First-principles data

| crystal | symmetry | case | functional | remark | result |
|---|---|---|---|---|---|
| P3O4Br | P4/mmm | - | LDA | - | mean atomic volume 11.7 Å^3/atom |
| SrPd2In5 | Immm | neutral point defect V_In, In-rich | r²SCAN | - | formation enthalpy 1.01 eV |
| Li2GeAs2 | P21/c | - | HSE06 | - | computed minimum vertical gap between the valence and conduction bands 1.32 eV; computed E_gap with SO coupling 1.25 eV |
| Cu3FeCmTi3O12 | R-3 | - | r2SCAN+U | - | Cu 3d PDOS per atom integrated over occupied states 9.2; centroid of the occupied Cu 3d PDOS (E_VBM = 0) -3.50 eV; Fe 3d PDOS per atom integrated over occupied states 5.6; centroid of the occupied Fe 3d PDOS (E_VBM = 0) -5.80 eV; Cm 6d PDOS per atom integrated over occupied states 1.1; occupied Cm 6d band center relative to the VBM -3.42 eV |
| IrAsTe | P213 | - | mBEEF | doubtful: it includes the strain energy of another functional's geometry | formation energy from the elements -0.51 eV atom⁻¹ |
| BaSeS3 | Pnma | - | r2SCAN+rVV10 | - | vibrational free energy F_vib at T = 50 K 31 meV per atom; vibrational free energy F_vib at T = 100 K 27 meV per atom; vibrational free energy F_vib at T = 200 K 5 meV per atom; vibrational free energy F_vib at T = 298 K -26 meV per atom; vibrational free energy F_vib at T = 600 K -166 meV per atom; vibrational free energy F_vib at T = 1000 K -410 meV per atom |
| Cs2K2ZnBi2 | R-3m | - | HSE06 | - | minimum optical phonon frequency ω_min at the Γ point (imaginary modes negative) 18.92 cm-1 |
| Fr2NiH4 | P42/mnm | - | r2SCAN shifted to the HSE06 gap | - | n_∞ 1.75; ε_∞ 3.05; 589 nm refractive index 1.81; birefringence in the long-wavelength limit 0.006; Δn(589 nm) 0.024; constringence 15 |